r2SCAN run on orthorhombic Pd5Au6 (space group Cmmm, #65) finished: E_hull = 97 meV/atom, crystal binding energy relative to isolated atoms = 3.74 eV/atom, Fermi-level density of states = 0.55 per eV per atom, γ_bare = 14.2 mJ/(mol K²), ρ_calc = 15.06 g/cm³, spin-orbit-corrected formation energy per atom = -0.015 eV/atom
r2SCAN+rVV10 run on orthorhombic Sc3Bi2As (space group Fddd, #70) finished: E_hull = 33 meV/atom, crystal binding energy relative to isolated atoms = 4.55 eV/atom, Fermi-level density of states = 0.16 per eV per atom, γ_bare = 2.28 mJ/(mol K²), ρ_calc = 7.10 g/cm³, spin-orbit-corrected formation energy per atom = -1.071 eV/atom